Computed values

- ErCuS2 (Pnma), Er self-interstitial (Er_i): r2SCAN with HSE06 band edges emission FWHM at 300 K for hole capture in charge state +2 0.33 eV
- SrIn5Ga2 (Immm): r²SCAN strontium 4d density of states at the Fermi energy per eV per strontium atom 0.29, indium 5s density of states at the Fermi energy per eV per indium atom 0.11, indium 5p density of states at the Fermi energy per eV per indium atom 0.26, gallium 4s density of states at the Fermi energy per eV per gallium atom 0.067, gallium 4p density of states at the Fermi energy per eV per gallium atom 0.19
- C22H18Cl2N2Pd (P-1): r²SCAN electronic band gap at the r2SCAN level without SOC 2.74 eV
- La5Ni6In11 (Cmmm): r²SCAN Ni–Ni nearest-neighbor distance 2.45 Å, Ni–In nearest-neighbor distance 2.60 Å, La–Ni nearest-neighbor distance 2.85 Å
- Y4InCBi (Cmcm): r²SCAN real dielectric function ε1(633 nm) 3.2, imaginary part of the dielectric function at 633 nm 15
- K2Tl3InBr6 (C2/m): r2SCAN+rVV10 splitting of the top two valence bands 1.05 eV
- Sr3Sc2O6 (I4/mmm), substitutional La on the Sr site (La_Sr), site 2a at 0 0 0, in the growth that favours it most: r2SCAN with HSE06 band edges (remark: further charges may be stable) E_form at the VBM (q = +1) -3.80 eV
- gallium orthoniobate (GaNbO4) (C2/m), +1.5% biaxial strain in the (001) plane: TASK calculated energy gap 4.43 eV
- aurous iodide (AuI) (P4_2/ncm), holes in the valence band: HSE06+SOC maximum power factor per unit relaxation time (PF/τ) at 300 K 6.0 ×10¹⁰ W/(m K² s), maximum power factor per unit relaxation time (PF/τ) at 600 K 17 ×10¹⁰ W/(m K² s), maximum power factor per unit relaxation time (PF/τ) at 900 K 31 ×10¹⁰ W/(m K² s)
- Sc3AlC3 (Pmma): r²SCAN interband part of Im ε(ω) at a photon energy of 0.5 eV 29, interband part of Im ε(ω) at a photon energy of 0.75 eV 27, interband part of Im ε(ω) at a photon energy of 1 eV 21, interband part of Im ε(ω) at a photon energy of 1.25 eV 18, interband part of Im ε(ω) at a photon energy of 1.5 eV 14, interband part of Im ε(ω) at a photon energy of 2 eV 11
- WPd2 (Immm), +3% biaxial strain in the (001) plane: GGA-PBEsol lowest ω_opt(Γ) (< 0 if imaginary) 101.6 1/cm
- F-43m GaN(110) on P-3m1 HfS2(0001): r2SCAN+rVV10 work of interfacial separation 0.401 J m⁻², shortest film–substrate distance 2.78 Å, interface dipole barrier 0.449 eV